r2SCAN+rVV10 predicts that a (20-1)-oriented surface of AgTe₄ (C2) has a surface ionisation energy of 4.56 eV.
r2SCAN meta-GGA gives MgGa₈Al₂ (P-1) an imaginary part of the interband dielectric function at 0.5 eV of 326, an imaginary part of the interband dielectric function at 0.75 eV of 186, an imaginary part of the interband dielectric function at 1 eV of 111, an imaginary part of the interband dielectric function at 1.25 eV of 67, an imaginary part of the interband dielectric function at 1.5 eV of 41 and an imaginary part of the interband dielectric function at 2 eV of 23.
HSE06 with spin–orbit coupling predicts that holes in aluminium thiophosphate (I222) has a thermopower S with 1e+18 carriers/cm³ at 600 K of 724 uV/K, a thermopower S with 1e+19 carriers/cm³ at 600 K of 525 uV/K, a thermopower S with 1e+20 carriers/cm³ at 600 K of 329 uV/K and a thermopower S with 1e+21 carriers/cm³ at 600 K of 142 uV/K.
r2SCAN+U gives Eu₂Rh₅B₄ (Fmmm) a TMF of 91 K, a Curie–Weiss temperature of 91 K and a magnon bandwidth W of 11 meV.
DD-r2SCANH gives RbLiCd3O4 (Cm) a theoretical direct band gap of 2.876 eV.
PET-MAD-S 1.6 (machine-learned potential) gives Te₃SeO₈ (C2) (pressurized to 2 GPa) a minimum optical phonon frequency ω_min at the Γ point (imaginary modes negative) of 66.93 cm^-1.
r2SCAN meta-GGA gives V₄CrRu (Cmmm) an absorptive part ε2 of the interband dielectric function averaged from 800 to 2500 nm of 46.
TM predicts that K₃Na₃Nb₈P₅O₃₅ (R32) (remark: doubtful: it includes the strain energy of another functional's geometry) has an E_form of -2.58 eV atom⁻¹.
r2SCAN+rVV10 predicts that the P4₂/mnm V₈N(100)/Fm-3m Au(100) interface has a work of separation W_sep of 4.48 J/m^2, a shortest nearest-neighbor distance across the interface of 2.67 Å and a ΔΦ (V₈N relative to Au) of -1.14 eV.
r2SCAN meta-GGA gives Mn₄Ir₇Ge₆ (Im-3m) a L* of 76, an a* value of -4, a CIELAB b* of 0.00 and a C*ab of 4.
r2SCAN+U+rVV10 predicts that AgMnI₄ (I-4) has a μ_0M_s of 0.21 T and a spin polarization at the Fermi level of 100 %.
r2SCAN+rVV10 and r2SCAN predicts that Ge₂SeS (Pmc2₁) has a longitudinal e_max of 0.54 C/m², an effective d33 along the optimum direction of 11.9 pC/N, a largest piezoelectric shear constant d of 10.4 pC/N, an unsigned hydrostatic piezo coefficient dh of 9.6 pC/N, a highest longitudinal piezoelectric coefficient g of 67.6 mV m/N and a (k_t²)_max of 3.5 %.
r2SCAN meta-GGA predicts that ZrTi (Pmma) has an average QTAIM atomic volume of Zr of 21.9 Å3 and an average QTAIM atomic volume of Ti of 18.8 Å3.
r2SCAN shifted to the HSE06 gap with spin–orbit coupling gives bismuth copper oxysulfide (P4/nmm) a theoretical absorption edge offset above Eg of 0.15 eV, a direct absorption onset at α = 10 μm⁻¹ of 1.84 eV, an α_dir(589 nm) of 26 per μm and a photovoltaic efficiency limit of a 0.5 μm film from direct optical transitions of 27.6 %.
GGA-PBEsol gives germanium(IV) selenide (Fdd2) ((100) plane strained biaxially by +2.4%, remaining dimensions unchanged) a total energy per atom referenced to zero strain of 2.748 meV atom⁻¹ and an average in-plane stress (tensile positive) of 0.790 GPa.
GGA-PBEsol predicts that Ca₂MnSbO₆ (C2/m) (remark: not the ground state) has an E_form of -2.25 eV atom⁻¹.
HSE06 with spin–orbit coupling predicts that holes in MgCdS2 (P-4m2) has a thermopower S with 1e+18 carriers/cm³ at 900 K of 784 uV/K, a thermopower S with 1e+19 carriers/cm³ at 900 K of 586 uV/K, a thermopower S with 1e+20 carriers/cm³ at 900 K of 390 uV/K and a thermopower S with 1e+21 carriers/cm³ at 900 K of 206 uV/K.
SevenNet-l3i5 (machine-learned potential) gives a (110)-oriented surface of CaLaS₂ (P4/mmm) (14.3 Å thick film) an E_surf of 0.42 J/m^2.
r2SCAN+rVV10 predicts that a-Te-Ge-Si-Sb (24 at.% Ge, 16 at.% Si and 15 at.% Sb, balance Te) (remark: a learned potential made the glass; this method failed its lab check; its conductivities tend to be low) has a thermal conductivity at 300 K from Allen-Feldman theory of 0.145 W/(m·K) and a thermal diffusivity D at T = 300 K of 0.117 mm²/s.
r2SCAN meta-GGA predicts that CuScOSe (P222₁) has a theoretical minimum direct energy gap of 1.32 eV.
r2SCAN meta-GGA gives BiMg₂IrO₈ (Cmmm) a Bi RMS displacement per axis at 0 K of 0.029 Å, a Mg RMS displacement per axis at 0 K of 0.051 Å, an Ir RMS displacement per axis at 0 K of 0.026 Å and an O RMS displacement per axis at 0 K of 0.056 Å.
r2SCAN meta-GGA predicts that Ca₅Ge₃F (I4/mcm) has a μ_0M_s of 0.048 T and a spin polarization at the Fermi level of -39 %.
HSE06 hybrid DFT gives a (10-10)-oriented surface of Zn₄Ta₂O₉ (P-3c1) (Zn₂O₂-terminated, with O beneath, from the bulk band edges) a surface ionisation energy of 7.32 eV.
r2SCAN+rVV10 gives SrIn2AsP (P21/m) a magnetic moment per atom of 0.00 μB/atom.
r2SCAN+D4 gives ScAsS3 (P21/m) a cell volume per atom of 21.6 Å^3/atom.
r2SCAN meta-GGA predicts that Ba2PdZnAl6 (R-3m) has a L* of 81, an a* value of -3, a CIELAB b* of 0.00 and a C*ab of 3.
r2SCAN meta-GGA gives Sr₄ZnO₅ (P2₁) an E_form of -2.68 eV atom⁻¹.
r2SCAN meta-GGA predicts that ZrCoB₄ (Pbam) has a cell volume per atom of 8.7 Å^3/atom.
r2SCAN with HSE06 band edges predicts that interstitial H in perovskite YGaO3 (Pnma) (in the growth that favours it most) has a formation energy in the +1 charge state with the Fermi level at the valence band maximum of -1.72 eV and a formation energy in the -1 charge state with the Fermi level at the valence band maximum of 7.71 eV.
r2SCAN with HSE06 band edges gives W replacing Nb (W_Nb) in NbSbO₄ (Pna2₁) (remark: further charges may be stable) a ZPL for capture of a valence-band hole (initial charge state 0) of 2.90 eV, an E_rel (h⁺ capture at q = 0) of 0.61 eV, an average phonon energy ⟨ħω⟩ for hole trapping at a defect of charge 0 of 79 meV, a lower limit of the Huang-Rhys parameter for hole capture at q = 0 of 7.8 and a peak photon energy emitted if hole capture by the 0 charge state is radiative of 2.29 eV.
r2SCAN meta-GGA predicts that LaBCO (Pmmm) has a cell volume per atom of 13.8 Å^3/atom.
PBEsol+DMFT at 600 K with a fixed double counting, paramagnetic gives Y₆FeSb₂ (P-62m) a DMFT gap in the paramagnetic phase of 0.0 eV, a DFT+DMFT mass enhancement factor of 1.16, a Sommerfeld coefficient γ per formula unit from DMFT of 32.7 mJ/(mol K²), a largest single-axis instantaneous local moment from dynamical mean-field theory of 2.01 Bohr magnetons and a largest screened local moment along one axis from paramagnetic DMFT of 0.67 Bohr magnetons.